r²SCAN predicts that a statistically disordered mixed crystal of La1.5Lu0.5O3 (Ia-3) has a mean nearest-neighbour La–O distance of 2.43 Å and a mean nearest-neighbour Lu–O distance of 2.28 Å.